Formula & Space group & Case & Method & Remark & Result \\
\hline
(HfO₂)₀.₇₆₅(Al₂O₃)₀.₂₃₅ glass & - & - & r²SCAN+rVV10 & a learned potential made the glass & density d 7.56 g/cm^3 \\
MgHg4S5 & I-4m2 & electrons & HSE06 + spin-orbit coupling & - & thermopower S with 1e+18 carriers/cm³ at 600 K -313 uV/K; thermopower S with 1e+19 carriers/cm³ at 600 K -139 uV/K; thermopower S with 1e+20 carriers/cm³ at 600 K -43 uV/K \\